Simulation summary

monoclinic Br2 La1 O1 (#12) was studied in r2SCAN+rVV10 with independent particles and HSE06's gap, where absorption reaches 1 per μm (remark: by direct transitions alone, 0.14 eV above the indirect gap), where its absorption onset (α = 1 μm⁻¹) equals 3.29 eV.
trigonal Al1 F1 Li2 O2 (#164) (gap: HSE06, wavelength: 589, thickness: 500) was studied in r2SCAN with independent particles and HSE06's gap, where absorption reaches 1 per μm, where its absorption onset (α = 1 μm⁻¹) equals 8.74 eV.
Within r2SCAN+rVV10 with independent particles and HSE06's gap, where absorption reaches 1 per μm, orthorhombic Ga2 S2 Se1 (#44) (gap: HSE06, wavelength: 589, thickness: 500) (remark: by direct transitions alone, 0.54 eV above the indirect gap) is found to have an absorption onset (α = 1 μm⁻¹) of 2.23 eV.
monoclinic Br9 In2 Nb3 (#12) was studied in r2SCAN+rVV10 with independent particles and HSE06's gap, where absorption reaches 1 per μm (remark: by direct transitions alone, 0.07 eV above the indirect gap), where its absorption onset (α = 1 μm⁻¹) equals 1.38 eV.
monoclinic Li1 Mo1 O6 Ta1 (#14) (gap: G0W0, wavelength: 285, thickness: 500) was studied in r2SCAN with independent particles and G0W0's gap, where absorption reaches 1 per μm (remark: by direct transitions alone, 0.10 eV above the indirect gap), where its absorption onset (α = 1 μm⁻¹) equals 3.86 eV.
rhombohedral Se4 Sn1 Sr3 (#160) (gap: HSE06, wavelength: 589, thickness: 500) was studied in r2SCAN+rVV10 with independent particles and HSE06's gap, where absorption reaches 1 per μm, where its absorption onset (α = 1 μm⁻¹) equals 1.36 eV.
monoclinic barium thiocyanate (#15) (gap: HSE06, wavelength: 589, thickness: 500) was studied in r2SCAN with independent particles and HSE06's gap, where absorption reaches 1 per μm (remark: by direct transitions alone, 0.30 eV above the indirect gap), where its absorption onset (α = 1 μm⁻¹) equals 4.82 eV.
cubic Mo1 O4 Sn1 (#198) was studied in r2SCAN with independent particles and HSE06's gap, where absorption reaches 1 per μm, where its absorption onset (α = 1 μm⁻¹) equals 3.97 eV.
monoclinic Hg1 O4 Te1 (#13) was studied in r2SCAN+rVV10 with independent particles and HSE06's gap, where absorption reaches 1 per μm (remark: by direct transitions alone, 0.65 eV above the indirect gap), where its absorption onset (α = 1 μm⁻¹) equals 2.91 eV.
InOBr (Pmmn) was studied in r2SCAN+rVV10 with independent particles and r2SCAN+rVV10's gap, where absorption reaches 1 per μm (remark: by direct transitions alone, 0.27 eV above the indirect gap), where its absorption onset (α = 1 μm⁻¹) equals 2.95 eV.
Within r2SCAN+rVV10 with independent particles and HSE06's gap, where absorption reaches 1 per μm, Cs3Rb3Au2(N3)4 (C2/m) (gap: HSE06, wavelength: 589, thickness: 500) (remark: by direct transitions alone, 1.26 eV above the indirect gap) is found to have an absorption onset (α = 1 μm⁻¹) of 2.29 eV.
HgCl2 (Pnma) was studied in an independent-particle absorption spectrum (r2SCAN, shifted to HSE06's gap), where its absorption onset (α = 1 μm⁻¹) equals 4.56 eV, its independent-particle electronic dielectric constant equals 3.73, its reciprocal dispersive power equals 27.4 and its theoretical absorption onset relative to the band gap equals 0.45 eV.